r2SCAN+rVV10 shifted to the HSE06 gap gives orthorhombic Cs₅PmO₄ (cesium promethium oxide) (Pmmn) (remark: 4f levels left out) an onset of direct absorption at 1 per μm of 3.87 eV, a calculated onset above band gap of 0.98 eV, an onset of direct absorption at 10 per μm of 4.54 eV, a direct absorption at 589 nm of 0.00 per μm and an efficiency of an ideal solar cell 0.5 μm thick by direct absorption of 0.6 %.

r2SCAN shifted to the HSE06 gap gives RaBe2H6 (C2/c) an onset of direct absorption at 1 per μm of 4.21 eV, a calculated onset above band gap of 0.73 eV, an onset of direct absorption at 10 per μm of 5.54 eV, a direct absorption at 589 nm of 0.00 per μm and an efficiency of an ideal solar cell 0.5 μm thick by direct absorption of 0.2 %.

r2SCAN+rVV10 shifted to the HSE06 gap predicts that monoclinic C₂H₈AsNO₃ (P2₁) has an onset of direct absorption at 1 per μm of 5.35 eV, a calculated onset above band gap of 0.02 eV, an onset of direct absorption at 10 per μm of 5.99 eV, a direct absorption at 589 nm of 0.00 per μm and an efficiency of an ideal solar cell 0.5 μm thick by direct absorption of 0.0 %.

r2SCAN+rVV10 shifted to the HSE06 gap predicts that monoclinic C₁₀H₈Br₂N₂Pd (C2/c) has an onset of direct absorption at 1 per μm of 3.15 eV, a calculated onset above band gap of 0.08 eV, an onset of direct absorption at 10 per μm of 3.32 eV, a direct absorption at 589 nm of 0.00 per μm and an efficiency of an ideal solar cell 0.5 μm thick by direct absorption of 3.1 %.

r2SCAN shifted to the HSE06 gap predicts that monoclinic NaB₃O₃(OH)₄ (C2/c) has an onset of direct absorption at 1 per μm of 8.16 eV, a calculated onset above band gap of 0.77 eV, an onset of direct absorption at 10 per μm of 9.20 eV, a direct absorption at 589 nm of 0.00 per μm and an efficiency of an ideal solar cell 0.5 μm thick by direct absorption of 0.0 %.

r2SCAN shifted to the HSE06 gap predicts that monoclinic yttrium sesquioxide (C2/m) has an onset of direct absorption at 1 per μm of 5.96 eV, a calculated onset above band gap of 0.35 eV, an onset of direct absorption at 10 per μm of 6.50 eV, a direct absorption at 589 nm of 0.00 per μm and an efficiency of an ideal solar cell 0.5 μm thick by direct absorption of 0.0 %.

r2SCAN+rVV10 shifted to the HSE06 gap predicts that monoclinic FeC₆N₆H₄ (P2₁/c) has an onset of direct absorption at 1 per μm of 6.25 eV, a calculated onset above band gap of 0.09 eV, an onset of direct absorption at 10 per μm of 6.35 eV, a direct absorption at 589 nm of 0.00 per μm and an efficiency of an ideal solar cell 0.5 μm thick by direct absorption of 0.0 %.

r2SCAN+U shifted to the HSE06 gap predicts that KVCl2F (P4/mmm) has an onset of direct absorption at 1 per μm of 5.67 eV, a calculated onset above band gap of 1.85 eV, an onset of direct absorption at 10 per μm of 5.72 eV, a direct absorption at 589 nm of 0.00 per μm and an efficiency of an ideal solar cell 0.5 μm thick by direct absorption of 0.0 %.